According to DFT-r2SCAN, CeHTe (space group P-6m2) has a computed energy band gap of 0.64 eV.